Computed values

## Br3ClCs4 (Cmmm)
r2SCAN + SOC results
r²SCAN bandgap including SOC: 4.92 eV

## Li2In2Te3S (C2)
r2SCAN + SOC results
r²SCAN bandgap including SOC: 1.77 eV